SevenNet-l3i5 (machine-learned potential) run on Cu2C2N2TeSe [P3m1] finished: incompressibility = 37 GPa
r²SCAN+rVV10 run on InCrSe3 [Cmc2_1] finished: incompressibility = 40 GPa